r2SCAN predicts that HgP<sub>2</sub> (P4<sub>3</sub>2<sub>1</sub>2, tetragonal) has a Pugh's ductility index (B/G) of 1.94, a v<sub>l</sub> of 4.14 km s⁻¹, a S-wave velocity V<sub>S</sub> of 2.29 km s⁻¹, a v<sub>m</sub> of 2.55 km s⁻¹, a T<sub>D</sub> of 267 K and a lower limit of lattice thermal conductivity of 0.60 W m⁻¹ K⁻¹. r2SCAN predicts that Ni<sub>4</sub>PrB (P6/mmm, hexagonal) (remark: metallic, and in good metals electrons carry most of the heat) has a Pugh's ductility index (B/G) of 2.13, a v<sub>l</sub> of 5.59 km s⁻¹, a S-wave velocity V<sub>S</sub> of 3.01 km s⁻¹, a v<sub>m</sub> of 3.36 km s⁻¹, a T<sub>D</sub> of 428 K and a lower limit of lattice thermal conductivity of 1.2 W m⁻¹ K⁻¹.